r2SCAN run on Y2Pt3P [Fmmm] finished: energy above the ground-state hull = 69 meV/atom, cohesive energy (E_coh) = 6.08 eV/atom, DOS at the Fermi level = 0.29 per eV per atom, bare Sommerfeld coefficient = 4.02 mJ/(mol K²), crystal density = 11.08 g cm⁻³, formation energy with SOC = -1.276 eV/atom
r2SCAN run on trigonal AgTaTeO6 [P-31c] finished: heat capacity Cv at 50 K = 43.2 J/(mol K), heat capacity Cv at 100 K = 78.3 J/(mol K), heat capacity Cv at 200 K = 134.1 J/(mol K), heat capacity Cv at 298 K = 169.2 J/(mol K), heat capacity Cv at 600 K = 207.0 J/(mol K), heat capacity Cv at 1000 K = 217.8 J/(mol K)
PBEsol+DMFT run on tetragonal Co-Ga-Pb compound Co4Ga3Pb [P4/mmm] finished: Sommerfeld coefficient = 26.168 mJ/(mol K²)
r2SCAN run on τ-Ti3Co20B6 finished: equilibrium volume at 300 K = 9.98 Å^3/atom, density at 300 K = 7.96 g cm⁻³, bulk modulus without zero-point or thermal effects = 229 GPa, inverse compressibility at 0 K = 224 GPa, inverse compressibility at 300 K = 220 GPa, constant-pressure heat capacity at 300 K = 635 J/(mol K)
r2SCAN run on tetragonal Ti-Nb-In compound Ti4Nb3In [P4/mmm] finished: energy above the ground-state hull = 37 meV/atom, cohesive energy (E_coh) = 5.12 eV/atom, DOS at the Fermi level = 1.04 per eV per atom, bare Sommerfeld coefficient = 19.60 mJ/(mol K²), crystal density = 6.80 g cm⁻³
PBEsol run on hcp Ba [P63/mmc], started as Cmcm finished: S(298.15 K) = 62.41 J/(mol K) [lab value: Ba (Im-3m): standard entropy 62.5 J/(mol K) (298.15 K)]
r2SCAN+DMFT at 600 K with a fixed double counting run on cubic Nb-V-Ga compound NbV4Ga3 [Im-3m], double counting: fixed, bands: r2scan, kelvin: 600 finished: DMFT magnetic-ion character of the band-edge states (lesser of the two edge values, 0 if there is no gap or a broad band defines it) = 0.00 %, electronic heat capacity coefficient by DMFT = 43.2 mJ/(mol K²)
r2SCAN+rVV10 run on tetragonal AgHg2BSe4 [I-4] finished: phonon entropy Sph(50 K) = 84.0 J/(mol K), phonon entropy Sph(100 K) = 160.8 J/(mol K), phonon entropy Sph(200 K) = 267.2 J/(mol K), phonon entropy Sph(298 K) = 338.4 J/(mol K), phonon entropy Sph(600 K) = 471.2 J/(mol K), phonon entropy Sph(1000 K) = 572.0 J/(mol K)